Computed values

According to PBEsol, Ag1 Cu2 Te4 V1 in P-42m (remark: doubtful: the cell and its end members may not have kept one structure) has an alloy formation enthalpy from the P-43m parent compounds Cu<sub>3</sub>VTe<sub>4</sub> and Ag<sub>3</sub>VTe<sub>4</sub> of -4.536 meV/atom.